crystalline Y electrode on amorphous Al2O3 / r2SCAN meta-GGA (remark: a learned potential made the glass) / workfunction of the detached gate metal: 3.194 eV / unrelaxed work of adhesion: 4.246 J/m2
ZnLi6O4 (P42/nmc) / r2SCAN meta-GGA / electron Fröhlich coupling constant α: 2.26 / Eb of the large electron polaron: 180.2 meV / mp* (large electron polaron): 0.944 mₑ / mean longitudinal optical phonon energy ħω_LO: 77 meV / optical dielectric constant entering the Fröhlich polaron model: 2.98 / static relative permittivity εs entering the polaron model: 8.3
V5FeO12 (P1) / r2SCAN+U / net spin moment: 0.39 μB per atom
Cd3Ho (Cmcm) / r2SCAN meta-GGA / unscreened plasma energy ħω_pl: 4.8 eV / Fermi velocity vF (rms): 0.69 ×10⁶ m/s / sum of the spin-up and spin-down DOS at the Fermi energy: 0.42 per eV per atom / λe-ph: 0.35 / electron-phonon coupling parameter for transport: 0.36 / λtr-weighted median phonon energy: 9.2 meV
3R-RhAgO2, Ag_Rh defect / HSE06 hybrid DFT / transition level ε(-/+) measured from the VBM: 0.31 eV / transition level ε(-/+) measured down from the CBM: 1.80 eV / transition level ε(2-/-) measured from the VBM: 2.00 eV / transition level ε(2-/-) measured down from the CBM: 0.10 eV
chalcopyrite CuGaS2 (I-42d), N on S's site / HSE06 hybrid DFT (remark: further charges may be stable) / acceptor ionization energy (-/0): 0.46 eV / transition level ε(-/0) measured down from the CBM: 1.68 eV
film of AgYTe2(001) on Sr3BiN(100) / r2SCAN+rVV10 / ideal work of separation: 1.17 J/m2 / shortest interfacial contact distance: 2.09 Å / interface dipole potential step ΔV: 2.18 eV
HfRuRhAl (F-43m) / LAK / N(E) within ~0.2 eV of EF: 0.055 states/eV per atom
NiRh2 (P-3m1), (10-10)-oriented surface, 9.1 Å thick film / DFT (PBEsol) / surface energy per unit area: 2.62 J/m2
ZnBa2O3 (C2/c), Eu_Ba defect, Wyckoff site 8f, x = 0.24, y = 0.1, z = 0.93 / r2SCAN with HSE06 band edges / luminescence band width at room temperature for capture of a hole by the defect with charge 0: 0.52 eV
CuBa2AsO (P21/m) / r2SCAN+rVV10 / hole eff. mass (b direction): 0.18 mₑ / valence-band hole effective mass at an angle of 6° to c: 3.0 mₑ / hole eff. mass (6° from bc-plane normal): 4.8 mₑ
GaCo4Ti (F-43m) / r2SCAN + spin-orbit coupling / orbital magnetic moment of titanium with spins along the a axis: -0.021 μ_B / orbital magnetic moment of cobalt with spins along the a axis: 0.073 μ_B
BiAl2SbTe4 (P2/m), at p = 2 GPa / HSE06 hybrid DFT / theoretical band gap Eg: 0.00 eV
Si0.87Ca0.13O0.48N0.93 glass / r2SCAN+rVV10 (remark: a learned potential made the glass) / harmonic heat capacity at 100 K: 0.204 kJ/(kg K) / harmonic heat capacity at 150 K: 0.354 kJ/(kg K) / harmonic heat capacity at 200 K: 0.487 kJ/(kg K) / harmonic heat capacity at 250 K: 0.602 kJ/(kg K) / harmonic heat capacity at room temperature: 0.698 kJ/(kg K) / harmonic heat capacity at 400 K: 0.842 kJ/(kg K)
Ni4Co4Fe (I4/mmm), (001)-oriented surface, 3.5 Å thick film / PBEsol+DMFT / maximum long-time d-shell magnetic moment in the paramagnetic phase: 2.780 μ_B / largest instantaneous d-electron local moment: 2.904 μ_B
HfNb2Al (P21/m) / r2SCAN meta-GGA / avg. Bader vol. (Hf): 17.8 Å³ / avg. Bader vol. (Nb): 18.3 Å³ / avg. Bader vol. (Al): 20.3 Å³
VZrBr6 (P-31m) / HSE06+D3(BJ) / bulk elastic modulus: 16 GPa
Ca3Pt4Zn4 (Immm) / r2SCAN meta-GGA / Re(ε) at 633 nm: -5.7 / imaginary dielectric function ε2(633 nm): 17
ThSrP2 (R-3m) / r2SCAN+rVV10 / energy above the convex hull: 0.0 meV per atom / atomization energy per atom: 5.47 eV per atom / theoretical density: 5.77 g/cm3 / heat of formation with spin-orbit effects included: -1.627 eV per atom
Fe4LaSr3C4 (I4mm) / r2SCAN meta-GGA / elastic stiffness coefficient c33: 89.14 GPa / elastic stiffness coefficient c44: 6.21 GPa / ν (Hill average): 0.300
Bi3Ca5O12 (P-62m) / r2SCAN meta-GGA / 400–700 nm absorption cross section per volume of a sphere in water in the small-particle limit: 1.7 μm²/μm³ / 700–1350 nm absorption cross section per volume of a sphere in water in the small-particle limit: 2.6 μm²/μm³
NaLi2Lu3Rh3Sb3 (Imm2) / SCAN / me*: 0.22 mₑ
Y8In2Ga (C2/m) / r2SCAN meta-GGA / ⟨q_Bader⟩(Y): 1.01 e / ⟨q_Bader⟩(In): -2.54 e / ⟨q_Bader⟩(Ga): -2.78 e
Ir5Fe (Amm2) / r2SCAN meta-GGA / unsigned on-site spin magnetic moment (Fe, w/ SOC): 3.15 μ_B / total spin magnetic moment with spin-orbit coupling: 3.12 μB per formula unit
alpha-LiFeO2-type InLiO2, conduction electrons / r2SCAN + spin-orbit coupling / peak relaxation-time-normalized power factor at room temperature: 2.3 ×10¹⁰ W/(m K² s) / peak relaxation-time-normalized power factor at 600 K: 6.3 ×10¹⁰ W/(m K² s) / peak relaxation-time-normalized power factor at 900 K: 12 ×10¹⁰ W/(m K² s)
MoCs2Cl4F2 (C2/m) / r2SCAN+U+rVV10 / density-of-states mass of conduction electrons: 17 mₑ / conduction band effective density of states Nc at room temperature: 1.8e+21 per cm³ / E(next same-spin CB) − E(lowest CB): 1.06 eV / hole effective mass: 19 mₑ / density of states effective mass of holes: 9.9 mₑ / effective valence band density of states (300 K): 7.8e+20 per cm³
BiLu3O3 (C2/m) / r2SCAN + spin-orbit coupling (remark: The undoped crystal's own electrons and holes change the coefficient by 10 μV/K or more up to 10¹⁸ per cm³ at 300 K, up to 10¹⁹ at 600 K and up to 10²⁰ at 900 K, and the second set's often at heavier doping and lower temperature too. Those values hang on the gap, and on giving electrons and holes the same relaxation time. r2SCAN usually makes a gap too narrow. HSE06 gives these bands a gap of 0.48 eV) / undoped Seebeck coefficient at room temperature in the density-of-states scattering model: 491 uV/K / undoped Seebeck coefficient at 600 K in the density-of-states scattering model: 289 uV/K / undoped Seebeck coefficient at 900 K in the density-of-states scattering model: 229 uV/K
Cu2Ir3Mg3B (P-62m) / r2SCAN meta-GGA / ε2^inter(0.5 eV): 77 / ε2^inter(0.75 eV): 47 / ε2^inter(1 eV): 32 / ε2^inter(1.25 eV): 21 / ε2^inter(1.5 eV): 17 / ε2^inter(2 eV): 15
ordered ZnSn0.5Ge0.5As2 (I-4) / DFT (PBEsol) / softest optical mode frequency at q = 0 (negative if unstable): 62.31 cm-1
InPd2Mg (Fm-3m) / r2SCAN meta-GGA / bulk elastic modulus: 123 GPa
P6/mmm LaGa2(10-12) on P21/c NdSe2(100) / r2SCAN+rVV10 / shortest interfacial contact distance: 3.18 Å / interface dipole potential step ΔV: -2.24 eV
NiNO2F6 (Cmmm), at p = 1.5 GPa / rVV10 (remark: without LO-TO splitting) / highest Γ-point phonon frequency: 2307 cm-1